DFT results

formula; symmetry; system; theory; remark; result
Y₂AgZn₁₆; R3m; -; r2SCAN; -; "Ag-site Vzz -1.51 ×10²¹ V/m²; asymmetry parameter of the electric field gradient at Ag 0.00"
trigonal Te; -; temp. 600 K; r2SCAN+rVV10; -; "κ_lat 0.79 W/m-K; isotopically pure κph 0.79 W/m-K; κL at 100 nm grain size 0.66 W/m-K; thermal diffusivity due to phonons 0.65 mm²/s; volumetric heat capacity at constant volume 1.20 MJ/(m³ K); heat-capacity-weighted anharmonic linewidth (% of frequency) 5.2"
Sc₂PtSn₂; C2/m; Sn-119 Mossbauer data; r2SCAN; -; mean IS (vs. CaSnO₃ or SnO₂) 1.73 mm/s
ordered La₂In₀.₅Ga₀.₅; C2/m; -; r2SCAN; -; compression modulus 38 GPa
C₈H₉N₅O₂S; P1̄; -; r2SCAN+rVV10; -; "n-type DOS effective mass 7.5 m_e; conduction-band effective DOS at 300 K 5.2e+20 cm⁻³; energy separation to the next conduction band 0.01 eV; valence-band hole effective mass 5.3 m_e; density of states effective mass of holes 6.1 m_e; Nv at 300 K 3.8e+20 cm⁻³"
Mg2TeO5; C2/c; -; r2SCAN; -; E(VB) − E(VB−1) 0.14 eV
CsPuTe₂; R3̄m; -; r2SCAN+rVV10; -; mean atomic volume 41 Å^3/atom
Y₄PdCu₂Zn; R3̄m; -; MACE-MPA-0 (machine-learned potential); -; compression modulus 69 GPa
AuAs₂; Pa3̄; -; r2SCAN; -; enthalpy of formation 0.0 eV atom⁻¹
zincblende InAs; -; O at the As position, growth conditions giving the lowest defect formation energy; r2SCAN+rVV10 with HSE06 band edges; further charges may be stable; formation energy (EF = Eg/2) 1.45 eV
CuAg₆Au₁₂; R3̄; -; r2SCAN; -; "Cu-site Vzz 1.75 ×10²¹ V/m²; asymmetry parameter of the electric field gradient at Cu 0.00; magnitude of the Cu quadrupole coupling constant 9.33 MHz; position of the highest-frequency peak in the copper NQR spectrum 4.67 MHz; Ag-site Vzz 1.43 ×10²¹ V/m²; asymmetry parameter of the electric field gradient at Ag 0.75"
β-(Al₀.₃₇₅Ga₀.₆₂₅)₂O₃/β-Al₀.₂₅In₀.₂₅Ga₁.₅O₃, strained to β-Ga₂O₃ (001); -; -; a dielectric-dependent hybrid with spin–orbit coupling; this method failed a lab check: barrier for holes; valence band offset ΔEv (positive if lower in the second layer) -0.0360 eV